DFT results

[r2SCAN] Ca3Zn4Ga2 (space group C2/m): NN Zn–Ga separation = 2.56 Å, NN Ca–Zn separation = 3.12 Å
[r2SCAN] BaAlF5 (barium aluminum pentafluoride) (space group P2_12_12_1), (1 0 0) face, top layer F, then F, F and F: occupied surface-state energy relative to the VBM = 0.70 eV, surface LUMO depth below the bulk conduction band minimum = 0.61 eV, half the trace of the surface stress tensor (tensile positive) = 0.6 N/m
[r2SCAN] Ca2Zn6Si3 (space group P-62m) (remark: metallic, and in good metals electrons carry most of the heat): K/μ = 1.49, speed of longitudinal sound waves = 5.44 km/s, transverse wave speed c_T = 3.24 km/s, average acoustic velocity = 3.58 km/s, Debye temperature θ_D = 407 K, minimum phonon thermal conductivity = 0.97 W m-1 K-1
[r2SCAN+rVV10] C16H12N2S (space group P-1): main component V_zz of the EFG tensor at S = -18.8 ×10²¹ V/m², S quadrupolar asymmetry parameter η_Q = 0.94, modulus of the sulfur nuclear quadrupole coupling e²Qq/h = 31.6 MHz, highest-frequency S NQR line = 18.0 MHz
[BEEF-vdW] ordered Hf0.5Zr0.5SeTe (space group Pm): density of states N(E) averaged over approximately E_F ± 0.2 eV = 0.191 states/eV per atom
[r2SCAN] AgCuAl2O4 (space group P-6m2): position of the strongest infrared absorption band = 493 cm-1, infrared intensity I_IR of the strongest IR-active phonon = 3276 km/mol, total IR intensity = 5353 km/mol, highest LO frequency of the IR-active modes = 855 cm-1
[r2SCAN+rVV10] BaCaBiBr (space group R-3m): number of electrons in occupied 4p states per Br atom = 5.8, centre of gravity of the occupied Br 4p states with respect to the top of the valence band = -3.43 eV
[r2SCAN+U shifted to the HSE06 gap] MgVP2O7 (space group P21/c): refractive index n (λ → ∞) = 1.66, ε_∞ = 2.77, refractive index at 589 nm = 1.68, birefringence in the long-wavelength limit = 0.015, Δn at 589 nm = 0.015, ν_d = 68